When Cs2SiF6 in Fm-3m is calculated with DFT (LDA), the unit cell volume (36 atoms) is 640.6 Å³.

We ran r²SCAN+D4 on Br3GeH4N in R3m, #160 and found that its volume of the unit cell (hexagonal axes, Z = 3) is 534.9 Å³ and its volume per atom is 19.81 Å³.

When CuO2Sn in Cm, #8 is calculated with rev-vdW-DF2, the conventional cell volume is 236.0 Å³ and the number of atoms in the cell is 16.

When Cs2NiRhS4 in P2/c, #13 is calculated with HSE12, the cell volume V is 355.9 Å³ and the number of formula units Z is 2.

We ran PBE+D3(BJ) on N2SnZn in P-6m2, #187 and found that its unit cell volume is 59.14 Å³ and its number of formula units Z is 1.

We ran DFT (r2SCAN) on AlIn4N5 in I-4, #82 and found that its cell volume is 287.8 Å³, its number of formula units Z is 2 and its volume per atom is 14.39 Å³.

When CRe2V3 in P4132, #213 is calculated with DFT-PBE, the cell volume V (Z = 4) is 306.2 Å³.

We ran DFT-PBEsol on delta′-NTi2 and found that its unit-cell volume is 147.9 Å³, its number of atoms in the cell is 12 and its volume per atom is 12.33 Å³.

When BaHfSSe2 in Pnma, #62 is calculated with r²SCAN+rVV10, the unit cell volume is 526.8 Å³ and the number of formula units Z is 4.

When KPtGa2 in R-3m is calculated with DFT (r2SCAN), the unit cell volume (hexagonal axes, Z = 3) is 293.2 Å³ and the volume per atom is 24.43 Å³.

We ran MACE-MPA-0 (machine-learned potential) on Fe in Im-3m, #229 and found that its unit cell volume is 23.80 Å³ and its number of atoms in the cell is 2.

When CsO12Se2Ta3 in P-3m1, #164 is calculated with SCAN, the conventional cell volume (Z = 1) is 283.3 Å³.